First-principles data

Crystal & Space group & Theory & Result \\
\hline
tetragonal barium titanium tantalum oxide (Ba$_2$TiTaO$_6$) & P4/mmm, tetragonal & SevenNet-l3i5 (machine-learned potential) & unit cell volume (Z = 1) 137.5 Å³; volume per atom 13.75 Å³ \\
MgGeN2 & R-3m & N12 & unit cell volume (hexagonal axes, 12 atoms) 110.1 Å³ \\
YAu2InAl & P4/nmm & DFT (PBEsol) & unit cell volume (10 atoms) 207.7 Å³ \\
tetragonal hafnium zirconium sulfide (HfZrS$_4$) & P$\bar{4}$m2, tetragonal & DFT (PBEsol) & unit cell volume 119.0 Å³; number of formula units Z 1 \\
hexagonal zirconium zinc antimonide (Zr$_6$ZnSb$_2$) & P$\bar{6}$2m, hexagonal & MACE-MPA-0 (machine-learned potential) & unit cell volume (9 atoms) 195.8 Å³ \\
trigonal SnSi$_5$C$_6$ & P31m, trigonal & DFT (PBEsol) & unit cell volume (12 atoms) 135.2 Å³; volume per atom 11.27 Å³ \\
monoclinic CoPdNi$_4$ intermetallic & Pm, monoclinic & EAM (force field) & unit cell volume (Z = 1) 70.25 Å³ \\
monoclinic potassium chromium tin telluride (KCrSnTe$_3$) & P2$_1$/m, monoclinic & r²SCAN+rVV10 & unit cell volume (12 atoms) 387.8 Å³ \\
antiperovskite Ba$_3$SnO & - & r²SCAN+SOC & unit cell volume (Z = 1) 163.5 Å³ \\
CrB-type manganese monoboride & - & DFT (PBE) & unit cell volume (Z = 4) 66.48 Å³ \\
orthorhombic La$_3$GdO$_4$Cl$_4$ & Pmm2, orthorhombic & DFT (r2SCAN) & unit cell volume 229.3 Å³; number of formula units Z 1 \\
orthorhombic sodium cadmium tin oxide (Na$_2$CdSnO$_4$) & Pmn2$_1$, orthorhombic & r²SCAN+rVV10 & unit cell volume (Z = 2) 249.0 Å³ \\
monoclinic Cd$_2$Sn$_2$PAs$_3$ & C2, monoclinic & DFT (r2SCAN) & unit cell volume 442.0 Å³; number of atoms in the cell 16 \\
MoSeTe & Pnnm & HSE06+D3 & unit cell volume (Z = 4) 270.1 Å³ \\
Hg3TeS2 & C2 & r²SCAN+rVV10 & unit cell volume 317.3 Å³; number of formula units Z 2 \\
tetragonal HfZrPd$_{12}$In$_2$ intermetallic & I4/mmm, tetragonal & hybrid DFT (HSE06) & unit cell volume 510.5 Å³; number of atoms in the cell 32 \\